DFT results

- BaSr3SeTe3 in Amm2, -2% biaxial strain in the (010) plane: HSE06 computed band-gap energy 2.35 eV
- ordered Hg₀.₅Cd₀.₅S in #31, hole carriers: r2SCAN + spin-orbit coupling (remark: The undoped crystal's own electrons and holes change the coefficient by 10 μV/K or more up to 10¹⁸ per cm³ at 600 K and up to 10¹⁹ at 900 K, and the second set's often at heavier doping and lower temperature too. Those values, of which some even have their sign reversed, hang on the gap, and on giving electrons and holes the same relaxation time. r2SCAN usually makes a gap too narrow. HSE06 gives these bands a gap of 1.25 eV) thermoelectric power (TEP) at 900 K with doping of 1e+18 per cubic centimetre -20 μV/K, thermoelectric power (TEP) at 900 K with doping of 1e+19 per cubic centimetre 487 μV/K, thermoelectric power (TEP) at 900 K with doping of 1e+20 per cubic centimetre 319 μV/K, thermoelectric power (TEP) at 900 K with doping of 1e+21 per cubic centimetre 146 μV/K
- NpAl₂ in #227, Sr atom occupying a Np lattice site (Sr_Np), 12.5% Sr-doped: GGA-PBEsol lattice parameter a 7.724 Å, average bond length at the dopant site (16 nearest neighbors) 3.291 Å, per-atom volume change ΔV/V_0 2.809 %
- TaW in Cmmm: AM05 electronic density of states near the Fermi level (within about 0.2 eV) 0.755 states/eV per atom, mean Fermi velocity ⟨v_F⟩ 6.379 10⁵ m/s
- Sc3Mg2Ir in Cmmm: r²SCAN average Bader charge of Sc 1.29 e, average Bader charge of Ir -3.58 e
- NaTc₃P₂ in #12: r²SCAN shear modulus G 29 GPa, modulus of elasticity in tension 77 GPa
- MnCoRhGa in #216: r²SCAN phonon free energy at 50 K 35 meV/atom, phonon free energy at 100 K 32 meV/atom, phonon free energy at 200 K 17 meV/atom, phonon free energy at 298 K -9 meV/atom, phonon free energy at 600 K -131 meV/atom, phonon free energy at 1000 K -352 meV/atom
- BaSnO₃/SrHfO₃ (substrate: BaSnO₃(001)): a dielectric-dependent hybrid + spin-orbit coupling valence-band offset (BaSnO₃ minus SrHfO₃) -0.031 eV, computed E_g(BaSnO₃) 3.031 eV, computed E_g(SrHfO₃) 6.383 eV